barium tantalum oxide (Ba5Ta4O15) (C2/m); hybrid DFT (HSE06); cell volume: 705.6 Å³; number of formula units Z: 2
scandium indium gallium nitride (Sc4InGaN2) (P-6m2); DFT-LDA; cell volume: 125.0 Å³; number of formula units Z: 1